First-principles data

We ran r2SCAN + SOC on trigonal tungsten sulfide selenide (WSeS) [P-3m1, #164] (remark: The undoped crystal's own electrons and holes change the coefficient by 10 μV/K or more up to 10¹⁸ per cm³ at 900 K, and the second set's often at heavier doping and lower temperature too. Those values hang on the gap, and on giving electrons and holes the same relaxation time. r2SCAN usually makes a gap too narrow. HSE06 gives these bands a gap of 1.33 eV) and found that its undoped conductivity over relaxation time (600 K) is 0.00078 ×10¹⁸ per Ω m s and its undoped conductivity over relaxation time (900 K) is 0.030 ×10¹⁸ per Ω m s. We ran r2SCAN + SOC on monoclinic InGa2Sb3 [Cc, #9] (remark: The undoped crystal's own electrons and holes change the coefficient by 10 μV/K or more up to 10¹⁸ per cm³ at 300 K, up to 10¹⁹ at 600 K and up to 10¹⁹ at 900 K, and the second set's often at heavier doping and lower temperature too. Those values, of which some even have their sign reversed, hang on the gap, and on giving electrons and holes the same relaxation time. r2SCAN usually makes a gap too narrow. HSE06 gives these bands a gap of 0.40 eV) and found that its undoped conductivity over relaxation time (best conducting, 300 K) is 0.087 ×10¹⁸ per Ω m s, its undoped conductivity over relaxation time (best conducting, 600 K) is 0.47 ×10¹⁸ per Ω m s, its undoped conductivity over relaxation time (best conducting, 900 K) is 1.2 ×10¹⁸ per Ω m s, its undoped conductivity over relaxation time (second, 300 K) is 0.082 ×10¹⁸ per Ω m s, its undoped conductivity over relaxation time (second, 600 K) is 0.46 ×10¹⁸ per Ω m s and its undoped conductivity over relaxation time (second, 900 K) is 1.1 ×10¹⁸ per Ω m s.